| Crystal | Space group | Theory | Result |
|---|---|---|---|
| monoclinic Ca3Pd2Zn4 | #12 | r²SCAN | ħω_p 4.52 eV; root-mean-square Fermi velocity 5.30 ×10⁵ m/s; ρ·λ 14.4 ×10⁻¹⁶ Ω m²; lowest free-carrier plasma energy 4.07 eV; maximum Drude plasma frequency 5.08 eV; ρ_0λ along the best axis 11.3 ×10⁻¹⁶ Ω m² |
| hexagonal LaAu2Zn3 | #191 | r²SCAN | imaginary part of the interband dielectric function at 3 eV 6.7; imaginary part of the interband dielectric function at 5 eV 7.7 |